Crystal, Space group, System, Theory, Remark, Result
non-crystalline ZrO2, -, "Ta(Zr) defect, site-averaged", HSE06 hybrid DFT, this method failed its lab check; a learned potential made the glass, charge-state transition level (+1/0) referenced to the VBM 4.41 eV; donor ionization energy (+1/0) 0.80 eV; acceptor ionization energy (0/-1) 4.58 eV; charge-state transition level (0/-1) under the CBM 0.62 eV; charge-state transition level (+1/-1) referenced to the VBM 4.50 eV; charge-state transition level (+1/-1) under the CBM 0.71 eV
Pb3GeO5, P21, "V(O) defect, 2a position with (x, y, z) = (0.12, 0.69, 0.89)", r2SCAN with HSE06 band edges, -, charge-state transition level (+2/+1) referenced to the VBM 1.66 eV; charge-state transition level (+2/+1) under the CBM 1.65 eV; charge-state transition level (+1/0) referenced to the VBM 1.75 eV; donor ionization energy (+1/0) 1.56 eV; acceptor ionization energy (0/-1) 3.14 eV; charge-state transition level (0/-1) under the CBM 0.17 eV
BaIn2O4, P21/c, "Sn on In's site, site 4e at 0.08 0.24 0.19", DD-RSH-CAM, -, charge-state transition level (+1/0) referenced to the VBM 3.91 eV; donor ionization energy (+1/0) 0.00 eV
monoclinic hafnium dioxide, P21/c, S(O)-F(i), r2SCAN meta-GGA, S_O–F_i(+5) can rearrange into a lower defect; the host may rearrange around S_O–F_i(+5); S_O–F_i(+5) may not be converged; S_O–F_i(+3) can rearrange into a lower defect; S_O–F_i can rearrange into a lower defect; the host may rearrange around S_O–F_i(+3), charge-state transition level (+5/+3) referenced to the VBM 0.53 eV
BeSeO3·H2O, P212121, Cu(Be) defect, HSE06 hybrid DFT, -, charge-state transition level (+1/0) referenced to the VBM 0.40 eV; donor ionization energy (+1/0) 6.18 eV; acceptor ionization energy (0/-1) 3.78 eV; charge-state transition level (0/-1) under the CBM 2.80 eV; charge-state transition level (-1/-2) referenced to the VBM 5.07 eV; charge-state transition level (-1/-2) under the CBM 1.51 eV
Sr3ScP3, P21/c, Zr(Sc) defect, DD-RSH-CAM, -, charge-state transition level (+1/0) referenced to the VBM 1.89 eV; donor ionization energy (+1/0) 0.79 eV; acceptor ionization energy (0/-1) 2.64 eV; charge-state transition level (0/-1) under the CBM 0.04 eV
calcium thiosilicate (Ca2SiS4), Pnma, H(i) defect, HSE06 hybrid DFT, -, charge-state transition level (+1/-1) referenced to the VBM 2.41 eV; charge-state transition level (+1/-1) under the CBM 1.84 eV
BeSnAsP, I212121, C on As's site, r2SCAN with HSE06 band edges, -, acceptor ionization energy (0/-1) 0.03 eV; charge-state transition level (0/-1) under the CBM 1.35 eV
hafnium triselenide (HfSe3), P21/m, "P(Se) defect, Wyckoff 2e, x = 0.61, y = 0.25, z = 0.83", HSE06 hybrid DFT, -, acceptor ionization energy (0/-1) 0.47 eV; charge-state transition level (0/-1) under the CBM 0.47 eV
magnesium silicon diphosphide (MgSiP2), Pna21, Si(i) defect, HSE06 hybrid DFT, -, charge-state transition level (+2/+1) referenced to the VBM 1.42 eV; charge-state transition level (+2/+1) under the CBM 1.12 eV; charge-state transition level (-1/-2) referenced to the VBM 2.20 eV; charge-state transition level (-1/-2) under the CBM 0.34 eV
Cu3In2GaSe6, C2, Mg(Ga) defect, r2SCAN with HSE06 band edges, -, acceptor ionization energy (0/-1) 0.04 eV; charge-state transition level (0/-1) under the CBM 0.91 eV
Pr2MoB2O9, P-1, "F(O) defect, on the 2i (0.36, 0.06, 0.38) site", HSE06 hybrid DFT, 4f levels left out, charge-state transition level (+1/0) referenced to the VBM 3.21 eV; donor ionization energy (+1/0) 1.52 eV
orthorhombic BeSiN2, Pna21, interstitial N, r2SCAN with HSE06 band edges, -, charge-state transition level (-1/-3) referenced to the VBM 5.54 eV; charge-state transition level (-1/-3) under the CBM 0.96 eV
Li8N2Se, I41md, "V(Li) defect, 4a position with (x, y, z) = (0, 0, 0.42)", r2SCAN with HSE06 band edges, further charges may be stable, acceptor ionization energy (0/-1) 0.81 eV; charge-state transition level (0/-1) under the CBM 2.19 eV
MgMoN2, P63/mmc, V(Mg) defect, r2SCAN with HSE06 band edges, -, acceptor ionization energy (0/-1) 0.03 eV; charge-state transition level (0/-1) under the CBM 1.22 eV; charge-state transition level (-1/-2) referenced to the VBM 0.10 eV; charge-state transition level (-1/-2) under the CBM 1.14 eV
Lu4Zr3O12, P1, "F(O) defect, 1a position with (x, y, z) = (0.07, 0.6, 0.9)", r2SCAN with HSE06 band edges, -, charge-state transition level (+1/0) referenced to the VBM 4.62 eV; donor ionization energy (+1/0) 1.33 eV
Sc4In2O9, P-3c1, "N(O) defect, 6f site at (0.31, 0, 0.25)", r2SCAN with HSE06 band edges, further charges may be stable, charge-state transition level (+3/+2) referenced to the VBM 1.18 eV; charge-state transition level (+3/+2) under the CBM 4.25 eV; charge-state transition level (+2/0) referenced to the VBM 1.51 eV; charge-state transition level (+2/0) under the CBM 3.91 eV; acceptor ionization energy (0/-1) 2.20 eV; charge-state transition level (0/-1) under the CBM 3.23 eV
CsLiHgS2, Cmme, Ba(Cs) defect, DD-RSH-CAM, -, charge-state transition level (+1/-1) referenced to the VBM 3.25 eV; charge-state transition level (+1/-1) under the CBM 1.16 eV
Ba6Sc2Al4O15, P2/c, "Mg on Al's site, site 4g at 0.25 0.25 0.05", r2SCAN with HSE06 band edges, further charges may be stable, acceptor ionization energy (0/-1) 1.16 eV; charge-state transition level (0/-1) under the CBM 4.21 eV
Ba3(BO3)P, P63/mmc, V(P) defect, HSE06 hybrid DFT, further charges may be stable, charge-state transition level (+2/+1) referenced to the VBM 0.83 eV; charge-state transition level (+2/+1) under the CBM 1.43 eV
Cu2CdGeSe3S, Cm, N(S) defect, r2SCAN with HSE06 band edges, -, acceptor ionization energy (0/-1) 0.04 eV; charge-state transition level (0/-1) under the CBM 0.98 eV
lithium niobate-type magnesium metatitanate, -, Ti(Mg) defect, DD-RSH-CAM, further charges may be stable, charge-state transition level (+2/+1) referenced to the VBM 4.06 eV; charge-state transition level (+2/+1) under the CBM 2.39 eV; charge-state transition level (+1/-1) referenced to the VBM 5.21 eV; charge-state transition level (+1/-1) under the CBM 1.24 eV
ErBi2O4Cl, P4/mmm, N(O) defect, HSE06 hybrid DFT, 4f levels left out, charge-state transition level (+3/+2) referenced to the VBM 0.80 eV; charge-state transition level (+3/+2) under the CBM 1.65 eV; acceptor ionization energy (0/-1) 1.33 eV; charge-state transition level (0/-1) under the CBM 1.12 eV
BiCuPtS3, P212121, "F on S's site, site 4a at 0.24 0.13 0.91", r2SCAN with HSE06 band edges, -, charge-state transition level (+1/-1) referenced to the VBM 0.93 eV; charge-state transition level (+1/-1) under the CBM 0.34 eV